First-principles data

Formula & Space group & Case & Method & Remark & Result & experiment \\
\hline
Li4I3Br & Pm-3m & - & DFT (LDA) & - & atomic volume 23.2 Å3/atom & - \\
RbCaBi & P4/nmm & - & DFT-r2SCAN & - & high-frequency relative permittivity 6.07 & - \\
BaPtGe3 & I4mm & - & linear response in PBEsol & - & electron-phonon coupling constant 0.35 & - \\
BiMnS2Cl & Pnma & - & DFT-r2SCAN & - & ρ 5.03 g/cm3; energy above the lowest-energy combination of other phases 31 meV per atom; E_coh 3.45 eV per atom & - \\
HfZrO4 & Cmmm & (010) slab, 6.9 Å thin film & DFT-PBE & - & surface electron affinity χ 3.72 eV & - \\
Fe2CoIr & P4/mmm & - & r2SCAN+rVV10 & - & ρ 12.13 g/cm3; energy above the lowest-energy combination of other phases 24 meV per atom; E_coh 5.79 eV per atom; N(E_F) 0.66 per eV per atom & - \\
ZnInAlSe4 & I-4 & - & r2SCAN+rVV10 & - & calculated bandgap energy 1.87 eV & - \\
Na5Pt3B & P-62m & - & DFT-r2SCAN & - & atomic volume 16.9 Å3/atom & - \\
La3Sn & Pm-3m & - & r2SCAN+rVV10 & - & total magnetic moment per atom 0.15 μB/atom & - \\
Tl2TaF6 & F-43m & - & DFT-r2SCAN & - & ρ 3.99 g/cm3; E_coh 4.52 eV per atom; N(E_F) 0.54 per eV per atom & - \\
Cr7Se9Br3 & P1 & - & DFT-r2SCAN & - & largest site-resolved magnetic moment 3.08 μB; magnetic polarization J 0.58 T; energy change from FM to the most stable non-FM ordering 10.5 meV per magnetic atom & - \\
K2ZrWO6 & P4/mmm & - & DFT-PBE & doubtful & density of states within about 0.4 eV of the Fermi energy 0.079 states/eV per atom & - \\
cubic K2CrF6 & - & - & r2SCAN+U fit to orders, Monte Carlo & - & Curie temperature from exchange parameters fitted to energies of magnetic configurations 1 K & - \\
normal spinel MgAl2O4 & - & - & DFT-PBE & - & formation energy per atom -2.95 eV per atom & formation enthalpy -2300.3 kJ/mol (spinel, 298 K, internally consistent dataset, optimised value) \\
MnNiGaSb & P3m1 & - & r2SCAN+rVV10 & - & total magnetic moment per atom 0.00 μB/atom & - \\
K2CN2 & P63mc & - & DFT-r2SCAN & - & atomic volume 19.8 Å3/atom & - \\
LiLaGeSe4 & Ama2 & - & r2SCAN+rVV10 & - & ρ 4.98 g/cm3; energy above the lowest-energy combination of other phases 1 meV per atom; E_coh 4.28 eV per atom & - \\
VSnS4 & Cmmm & - & PET-OMat-S (machine-learned potential) & - & formation energy per atom -0.42 eV per atom & - \\
Mg2Si & Fm-3m & -2.25% uniaxial strain along [110] & DFT-r2SCAN & - & energy relative to the unstrained structure 4.145 meV per atom; axial stress under uniaxial loading (tensile positive) -2.818 GPa & - \\
B3As2Sb & I-4m2 & - & DFT-PBEsol & - & Hill-averaged shear modulus G_H 108.8 GPa; Young's modulus (Voigt–Reuss–Hill average) 253.6 GPa; elastic modulus C11 283.3 GPa; elastic modulus C12 24.89 GPa; elastic modulus C13 69.41 GPa & - \\
LiAlF4 & C2/c & temperature: 300 & Boltzmann equation in r2SCAN & - & directionally averaged lattice thermal conductivity κ_L at 300 K from the r2SCAN phonon BTE 6.34 W/(m·K) & - \\
CaMgP2 & R-3m & - & DFT-r2SCAN & - & energy width of the hyperbolic regime 0.49 eV; CIE 1976 a,b chroma 5; lightness in CIE L*a*b* colour space 67; color coordinate a* 3; CIE 1976 colour parameter b* 4; plasma energy (minimum over polarisation directions) 3.09 eV & - \\
Al2In2GaP5 & Pm & - & r2SCAN+D3(BJ)-ATM & - & CBM effective mass 0.17 mₑ & - \\
Lu3Cu4Sn4 & C2/m & - & DFT-r2SCAN & - & calculated bandgap energy 0.00 eV & - \\
Na3Au & P63/mcm & - & DFT-r2SCAN & - & total solar absorptance of a smooth, flat surface 21 %; negative of the ratio of the real to the imaginary part of the permittivity at 555 nm 2.58; R(555 nm) 79 %; light transmittance τ_v of a layer of thickness 10 nm under daylight illumination 66 %; reflectance difference between polarizations at 555 nm 24 points & - \\
PbTiS3 & P4mm & - & DFT (LDA) & doubtful: it relaxed to a cell whose proportions differ from the given one's by over 8% & calculated bandgap energy 0.00 eV & - \\
Rb2PbCl6 & Fm-3m & - & DFT-PBEsol & - & formation energy per atom -1.36 eV per atom & formation enthalpy -1293 kJ/mol (single crystal, 298 K) \\
LiCuS & Cmme & - & the Wannier-Mott model (on r2SCAN's masses and permittivity) & - & Wannier-Mott exciton binding energy 0.178 eV; effective Bohr radius of the Mott-Wannier exciton 7.5 Å & - \\
FeNi4 & P63/mmc & - & DFT-r2SCAN & - & ρ 8.97 g/cm3; energy above the lowest-energy combination of other phases 98 meV per atom; E_coh 4.66 eV per atom; N(E_F) 1.06 per eV per atom & Fe0.2Ni0.8 (alloy, fcc, Fm-3m): density 8.65 g/cm³ (298 K) \\
B2NP & P-4m2 & +0.5% uniaxial strain parallel to [001] & DFT-PBEsol & - & calculated bandgap energy 0.31 eV & - \\
YTc2Si2 & I4/mmm & - & DFT-r2SCAN & - & calculated bandgap energy 0.00 eV & - \\
defect chalcopyrite CdIn2Se4 & I-4 & - & DFT-PBEsol & - & ρ 5.533 g/cm3; average nearest-neighbor distance ⟨d_NN⟩ 2.610 Å; cell length a 5.848 Å; cell length c 11.55 Å; average bond length from In to its 4 closest atoms 2.606 Å & density 5.54 g/cm³ (β), a = 5.81 Å (β, 300 K) \\